1. Ca3MgTe4 [P4/mmm]: r2SCAN shifted to the HSE06 gap with spin–orbit coupling index of refraction at 589 nm for light polarized perpendicular to the c-axis 2.75, nc(589 nm) 2.74
2. C8H6N6NiZn [C2/c]: r2SCAN+rVV10 shifted to the HSE06 gap refractive index n along [010] at λ = 589 nm 1.57, index of refraction at 29° to the a-axis for a wavelength of 589 nm 1.62, refractive index at 589 nm at 19° to the c axis 1.75